Calculated properties

1. K2SrNb6Cl18 (space group R-3), (01-12)-oriented surface, outermost layer Cl, subsurface K, 2 Cl and Nb, from the bulk band edges: HSE06 hybrid DFT surface ionization energy 5.14 eV
2. Dy4Cu6S9 (space group P-3m1), (0001) surface: r2SCAN meta-GGA (remark: 4f levels left out) surface ionization energy 5.02 eV